DFT results

Formula & Symmetry & Method & Result \\
\hline
monolayer BiOCl supported on Ni(111) & - & r2SCAN+rVV10 & unrelaxed work of separation W$_{sep}$ 0.529 J/m^2; interlayer distance 2.45 Å; contact work function 4.97 eV; vacuum level with the sheet relative to that without it -0.665 eV \\
Sc$_{2}$Te$_{2}$Se & P3$_{1}$12, trigonal & r2SCAN+rVV10 & ΔH$_{f}$ -1.60 eV atom⁻¹ \\
ordered ZnTe$_{0.5}$Se$_{0.5}$ & I$\bar{4}$2d, tetragonal & r2SCAN+rVV10 & rms atomic displacement of zinc per Cartesian direction at 0 K 0.049 Å; rms atomic displacement of tellurium per Cartesian direction at 0 K 0.038 Å; rms atomic displacement of selenium per Cartesian direction at 0 K 0.042 Å \\
LaWO$_{4}$F & C2/m, monoclinic & r2SCAN meta-GGA & conduction-band density-of-states effective mass 1.5 m_0; effective density of states at the conduction band edge at 300 K 4.5e+19 cm^-3; energy separation between the two lowest conduction bands 0.23 eV; effective mass of a hole (m*$_{h}$) 22 m_0; m$_{h}$* (DOS) 15 m_0; valence-band effective DOS at 300 K 1.4e+21 cm^-3 \\